{"compound": "SmSO5H", "space_group": "#14", "method": "DFT (r2SCAN)", "isochoric molar heat capacity at 50 K [J/(mol K)]": 22.4, "isochoric molar heat capacity at 100 K [J/(mol K)]": 56.0, "isochoric molar heat capacity at 200 K [J/(mol K)]": 97.6, "isochoric molar heat capacity at 298 K [J/(mol K)]": 124.8, "isochoric molar heat capacity at 600 K [J/(mol K)]": 164.8, "isochoric molar heat capacity at 1000 K [J/(mol K)]": 181.6}
{"compound": "Mg3Ni2Ir3B", "space_group": "P-62m", "method": "DFT (r2SCAN)", "energy above the convex hull [meV atom⁻¹]": 110, "cohesive energy Ec [eV atom⁻¹]": 4.97, "D(EF) [per eV per atom]": 0.57, "unrenormalized Sommerfeld coefficient γ0 [mJ/(mol K²)]": 12.15, "crystallographic density Dx [g cm⁻³]": 11.03, "formation energy with SOC [eV atom⁻¹]": -0.293}
{"compound": "amorphous Ge5S81Te14", "method": "r²SCAN+rVV10", "remark": "a learned potential made the glass", "lattice vibrational entropy at room temperature [k_B per atom]": 4.21, "energy of zero-point motion [meV atom⁻¹]": 38.8}
{"compound": "SrCaZnBi2", "space_group": "Cmc21", "method": "r²SCAN+rVV10", "vibrational entropy at 50 K [J/(mol K)]": 42.5, "vibrational entropy at 100 K [J/(mol K)]": 101.0, "vibrational entropy at 200 K [J/(mol K)]": 178.0, "vibrational entropy at 298 K [J/(mol K)]": 225.5, "vibrational entropy at 600 K [J/(mol K)]": 311.5, "vibrational entropy at 1000 K [J/(mol K)]": 375.0}
{"compound": "Zr2PdPt", "space_group": "Amm2", "method": "DFT (r2SCAN)", "energy above the convex hull [meV atom⁻¹]": 0.0, "cohesive energy Ec [eV atom⁻¹]": 6.24, "D(EF) [per eV per atom]": 0.41, "unrenormalized Sommerfeld coefficient γ0 [mJ/(mol K²)]": 3.88, "crystallographic density Dx [g cm⁻³]": 10.53, "formation energy with SOC [eV atom⁻¹]": -0.948}
{"compound": "Mo3W8Ta", "space_group": "#12", "method": "DFT (r2SCAN)", "energy above the convex hull [meV atom⁻¹]": 21, "cohesive energy Ec [eV atom⁻¹]": 7.41, "D(EF) [per eV per atom]": 0.34, "unrenormalized Sommerfeld coefficient γ0 [mJ/(mol K²)]": 9.7, "crystallographic density Dx [g cm⁻³]": 16.78, "formation energy with SOC [eV atom⁻¹]": -0.025}
{"compound": "SnGaNi", "space_group": "#216", "method": "DFT (r2SCAN)", "energy above the convex hull [meV atom⁻¹]": 44, "cohesive energy Ec [eV atom⁻¹]": 3.82, "D(EF) [per eV per atom]": 0.31, "unrenormalized Sommerfeld coefficient γ0 [mJ/(mol K²)]": 2.22, "crystallographic density Dx [g cm⁻³]": 7.95, "formation energy with SOC [eV atom⁻¹]": -0.238}
{"compound": "Ni4YAs2", "space_group": "#136", "method": "DFT (r2SCAN)", "vibrational entropy at 50 K [J/(mol K)]": 14.7, "vibrational entropy at 100 K [J/(mol K)]": 65.1, "vibrational entropy at 200 K [J/(mol K)]": 156.8, "vibrational entropy at 298 K [J/(mol K)]": 219.8, "vibrational entropy at 600 K [J/(mol K)]": 337.4, "vibrational entropy at 1000 K [J/(mol K)]": 425.6}
{"compound": "Pd3CaO4", "space_group": "#223", "method": "DFT (r2SCAN)", "energy above the convex hull [meV atom⁻¹]": 0.0, "cohesive energy Ec [eV atom⁻¹]": 4.57, "D(EF) [per eV per atom]": 0.13, "unrenormalized Sommerfeld coefficient γ0 [mJ/(mol K²)]": 2.40, "crystallographic density Dx [g cm⁻³]": 7.35}
{"compound": "ZrZnIn", "space_group": "C2/m", "method": "DFT (r2SCAN)", "cohesive energy Ec [eV atom⁻¹]": 3.54, "D(EF) [per eV per atom]": 0.50, "unrenormalized Sommerfeld coefficient γ0 [mJ/(mol K²)]": 3.51, "crystallographic density Dx [g cm⁻³]": 7.67}
{"compound": "glassy Ga0.65Al0.29Sn0.06O1.53", "method": "r²SCAN+rVV10", "remark": "a learned potential made the glass", "lattice vibrational entropy at room temperature [k_B per atom]": 2.06, "energy of zero-point motion [meV atom⁻¹]": 77.1}
{"compound": "NiCo2Al", "space_group": "#123", "method": "PBEsol+DMFT", "γel [mJ/(mol K²)]": 40.84}
{"compound": "Be3MgP2N6", "space_group": "#1", "method": "DFT (r2SCAN)", "linear CTE α_avg (300 K) [×10⁻⁶ K⁻¹]": 4.332, "Grüneisen parameter at room temperature": 1.056, "constant-pressure heat capacity at room temperature [J/(mol K)]": 160.3, "S at 298.15 K [J/(mol K)]": 97.08}
{"compound": "Al2Ir6B", "space_group": "#225", "method": "DFT (r2SCAN)", "energy above the convex hull [meV atom⁻¹]": 87, "cohesive energy Ec [eV atom⁻¹]": 6.68, "D(EF) [per eV per atom]": 0.45, "unrenormalized Sommerfeld coefficient γ0 [mJ/(mol K²)]": 9.45, "crystallographic density Dx [g cm⁻³]": 16.6, "formation energy with SOC [eV atom⁻¹]": -0.412}
{"compound": "ordered Hf0.5Ti0.5Au", "space_group": "#99", "system": "-2.25% biaxial strain parallel to (001)", "method": "PBEsol+DMFT", "γel [mJ/(mol K²)]": 2.744}
{"compound": "K4MgBr6", "space_group": "R-3c", "method": "r²SCAN+rVV10", "vibrational entropy at 50 K [J/(mol K)]": 87, "vibrational entropy at 100 K [J/(mol K)]": 216, "vibrational entropy at 200 K [J/(mol K)]": 385, "vibrational entropy at 298 K [J/(mol K)]": 491, "vibrational entropy at 600 K [J/(mol K)]": 680, "vibrational entropy at 1000 K [J/(mol K)]": 820}